At the DFT (r2SCAN) level, BeCoPt4 (No. 123) shows an absorption of a small sphere in water (400 to 700 nm) of 14 μm²/μm³ and an absorption of a small sphere in water (700 to 1350 nm) of 3.3 μm²/μm³.
At the DFT (r2SCAN) level, Rh9SnTi2 (No. 123) shows an absorption of a small sphere in water (400 to 700 nm) of 7.9 μm²/μm³ and an absorption of a small sphere in water (700 to 1350 nm) of 2.8 μm²/μm³.
According to DFT (r2SCAN), Ir5MgNb4 (No. 123) has an absorption of a small sphere in water (400 to 700 nm) of 9.3 μm²/μm³ and an absorption of a small sphere in water (700 to 1350 nm) of 6.4 μm²/μm³.
According to DFT (r2SCAN), InRh5Y2Zn2 (No. 127) has an absorption of a small sphere in water (400 to 700 nm) of 19 μm²/μm³ and an absorption of a small sphere in water (700 to 1350 nm) of 5.2 μm²/μm³.
According to DFT (r2SCAN), TaSb2 (C2/m) has an absorption of a small sphere in water (400 to 700 nm) of 7.2 μm²/μm³ and an absorption of a small sphere in water (700 to 1350 nm) of 2.9 μm²/μm³.
At the DFT (r2SCAN) level, BiIn5 (No. 12) shows an absorption of a small sphere in water (400 to 700 nm) of 6.1 μm²/μm³ and an absorption of a small sphere in water (700 to 1350 nm) of 1.9 μm²/μm³.
At the DFT (r2SCAN) level, In5La4Ru2 (No. 10) shows an absorption of a small sphere in water (400 to 700 nm) of 19 μm²/μm³ and an absorption of a small sphere in water (700 to 1350 nm) of 4.8 μm²/μm³.
At the DFT (r2SCAN) level, Ag4Mg4Sr3 (No. 71) shows an absorption of a small sphere in water (400 to 700 nm) of 28 μm²/μm³ and an absorption of a small sphere in water (700 to 1350 nm) of 3.2 μm²/μm³.
At the DFT (r2SCAN) level, SiZnZr (No. 62) shows an absorption of a small sphere in water (400 to 700 nm) of 12 μm²/μm³ and an absorption of a small sphere in water (700 to 1350 nm) of 4.7 μm²/μm³.
At the DFT (r2SCAN) level, Heusler Pd2ScSn (No. 225) shows an absorption of a small sphere in water (400 to 700 nm) of 18 μm²/μm³ and an absorption of a small sphere in water (700 to 1350 nm) of 6.3 μm²/μm³.
According to DFT (r2SCAN), Au6Cu6Sc (No. 71) has an absorption of a small sphere in water (400 to 700 nm) of 19 μm²/μm³ and an absorption of a small sphere in water (700 to 1350 nm) of 3.4 μm²/μm³.
At the DFT (r2SCAN) level, GaInMg4 (No. 123) shows an absorption of a small sphere in water (400 to 700 nm) of 7.3 μm²/μm³ and an absorption of a small sphere in water (700 to 1350 nm) of 13 μm²/μm³.
At the DFT (r2SCAN) level, Co4Zn5 (No. 139) shows an absorption of a small sphere in water (400 to 700 nm) of 16 μm²/μm³ and an absorption of a small sphere in water (700 to 1350 nm) of 6.9 μm²/μm³.
According to DFT (r2SCAN), B2C2Mo3Zr (No. 38) has an absorption of a small sphere in water (400 to 700 nm) of 13 μm²/μm³ and an absorption of a small sphere in water (700 to 1350 nm) of 4.6 μm²/μm³.
According to DFT (r2SCAN), Ta5Mn4Pd (P4/mmm) has an absorption of a small sphere in water (400 to 700 nm) of 8.4 μm²/μm³ and an absorption of a small sphere in water (700 to 1350 nm) of 3.9 μm²/μm³.
At the DFT (r2SCAN) level, CaB12 (Fm-3m) shows an absorption of a small sphere in water (400 to 700 nm) of 9.4 μm²/μm³ and an absorption of a small sphere in water (700 to 1350 nm) of 3.5 μm²/μm³.
According to DFT (r2SCAN), FeCo3 (Imma) has an absorption of a small sphere in water (400 to 700 nm) of 15 μm²/μm³ and an absorption of a small sphere in water (700 to 1350 nm) of 5.7 μm²/μm³.
At the DFT (r2SCAN) level, La2ScIn3 (P4/mmm) shows an absorption of a small sphere in water (400 to 700 nm) of 18 μm²/μm³ and an absorption of a small sphere in water (700 to 1350 nm) of 4.5 μm²/μm³.
According to r2SCAN+rVV10, SSbSn4Te2 (No. 10) has an absorption of a small sphere in water (400 to 700 nm) of 8.8 μm²/μm³ and an absorption of a small sphere in water (700 to 1350 nm) of 2.3 μm²/μm³.
According to DFT (r2SCAN), PbSe2Ta (No. 187) has an absorption of a small sphere in water (400 to 700 nm) of 17 μm²/μm³ and an absorption of a small sphere in water (700 to 1350 nm) of 8.5 μm²/μm³.
At the DFT (r2SCAN) level, Cr4CuGeS8 (No. 216) shows an absorption of a small sphere in water (400 to 700 nm) of 12 μm²/μm³ and an absorption of a small sphere in water (700 to 1350 nm) of 3.0 μm²/μm³.
At the r2SCAN+rVV10 level, As2La4SnTe (No. 10) shows an absorption of a small sphere in water (400 to 700 nm) of 13 μm²/μm³ and an absorption of a small sphere in water (700 to 1350 nm) of 8.1 μm²/μm³.
At the DFT (r2SCAN) level, Cu3YZn2 (No. 65) shows an absorption of a small sphere in water (400 to 700 nm) of 32 μm²/μm³ and an absorption of a small sphere in water (700 to 1350 nm) of 3.0 μm²/μm³.
At the DFT (r2SCAN) level, Ir2NiPt (No. 119) shows an absorption of a small sphere in water (400 to 700 nm) of 7.7 μm²/μm³ and an absorption of a small sphere in water (700 to 1350 nm) of 1.9 μm²/μm³.
According to DFT (r2SCAN), SbTi3 (No. 223) has an absorption of a small sphere in water (400 to 700 nm) of 18 μm²/μm³ and an absorption of a small sphere in water (700 to 1350 nm) of 4.4 μm²/μm³.
At the r2SCAN+rVV10 level, AgIn2Se4 (No. 111) shows an absorption of a small sphere in water (400 to 700 nm) of 3.9 μm²/μm³ and an absorption of a small sphere in water (700 to 1350 nm) of 14 μm²/μm³.
According to DFT (r2SCAN), Cu3NiZn4 (No. 123) has an absorption of a small sphere in water (400 to 700 nm) of 24 μm²/μm³ and an absorption of a small sphere in water (700 to 1350 nm) of 1.8 μm²/μm³.
According to DFT (r2SCAN), F3Zn (No. 221) has an absorption of a small sphere in water (400 to 700 nm) of 73 μm²/μm³ and an absorption of a small sphere in water (700 to 1350 nm) of 22 μm²/μm³.
According to DFT (r2SCAN), GaP2Ti6 (No. 189) has an absorption of a small sphere in water (400 to 700 nm) of 15 μm²/μm³ and an absorption of a small sphere in water (700 to 1350 nm) of 3.6 μm²/μm³.
According to DFT (r2SCAN), Ag2CuZn3 (No. 12) has an absorption of a small sphere in water (400 to 700 nm) of 16 μm²/μm³ and an absorption of a small sphere in water (700 to 1350 nm) of 2.3 μm²/μm³.
At the DFT (r2SCAN) level, W2Si (I4/mcm) shows an absorption of a small sphere in water (400 to 700 nm) of 13 μm²/μm³ and an absorption of a small sphere in water (700 to 1350 nm) of 5.2 μm²/μm³.
At the DFT (r2SCAN) level, Al4CoSc5 (No. 123) shows an absorption of a small sphere in water (400 to 700 nm) of 13 μm²/μm³ and an absorption of a small sphere in water (700 to 1350 nm) of 3.9 μm²/μm³.